DFT results

At the r²SCAN shifted to the HSE06 gap level, Ba<sub>3</sub>ZnRu<sub>2</sub>O<sub>9</sub> in P6<sub>3</sub>/mmc, no. 194 shows a refractive index at 589 nm (E ⊥ c) of 2.44 and a RI at 589 nm (along c) of 2.71.
At the HSE06 level, CaSbF<sub>5</sub> in Cc, no. 9 shows a calculated smallest direct gap of 6.07 eV, a calculated SOC-corrected band gap of 6.01 eV and a calculated minimum direct band gap with spin-orbit coupling of 6.02 eV.
According to r²SCAN+rVV10, BiPtS3 in P-1 has a D<sub>calc</sub> of 7.79 g/cm³, a decomposition energy ΔE<sub>d</sub> (compound minus competing phases) of 128 meV per atom and a cohesion energy of 3.92 eV per atom.
According to PBEsol, Ni<sub>10</sub>In<sub>2</sub>Pb<sub>3</sub>Sn<sub>4</sub>Ge<sub>10</sub> in Amm2, no. 38 has a magnetic moment per atom of 0.00 μB per atom.